With r²SCAN+SOC, we obtain for the silver gold telluride AgAuTe₂ (C2/m) a unit cell volume (Z = 2) of 220.0 Å³.

Calculations on the barium yttrium oxide Ba₃Y₄O₉ (R3) with DFT-r2SCAN yield a unit cell volume (hexagonal axes) of 817.5 Å³, a number of formula units Z of 3 and a volume per atom of 17.03 Å³.

Calculations on cubic SrCl₂ with HSEsol yield a unit cell volume of 330.2 Å³, a number of atoms in the cell of 12 and a volume per atom of 27.52 Å³.

With DFT-r2SCAN, we obtain for Y₂Fe₂Co₁₅ intermetallic (R-3m) a unit cell volume (hexagonal axes) of 723.9 Å³ and a number of formula units Z of 3.

With DFT-PBEsol, we obtain for Sn₂GePb (P3m1) a unit cell volume (4 atoms) of 132.0 Å³.

Calculations on Ge (P6/mmm) with DFT-HSE06 yield a unit cell volume of 18.78 Å³, a number of atoms in the cell of 1 and a volume per atom of 18.78 Å³.

Calculations on the lead cadmium tin selenide PbCdSn₂Se₄ (Cccm) with DFT-r2SCAN yield a unit cell volume of 858.0 Å³ and a number of formula units Z of 4.

With DFT-PBEsol, we obtain for Sn3GeO8 (C2/m) a unit cell volume of 275.4 Å³, a number of atoms in the cell of 24 and a volume per atom of 11.48 Å³.

With PET-OMAD-S (machine-learned potential), we obtain for AuLi₂ intermetallic (Pnma) a unit cell volume of 178.8 Å³, a number of formula units Z of 4 and a volume per atom of 14.90 Å³.

With Stillinger-Weber (force field), we obtain for the cadmium mercury zinc sulfide Cd₅HgZn₂S₈ (P3m1) a unit cell volume of 375.5 Å³ and a number of atoms in the cell of 16.

Calculations on the calcium zinc oxide CaZn₂O₃ (Immm) with DFT-r2SCAN yield a unit cell volume (12 atoms) of 138.8 Å³.

With DFT-PBEsol, we obtain for the gold phosphide Au₃P (P-3m1) a unit cell volume of 141.5 Å³ and a number of formula units Z of 2.